First-principles data

CaF2 (Fm-3m), under 8 GPa pressure / DFT (PBEsol) / electron effective mass: 0.55 m_0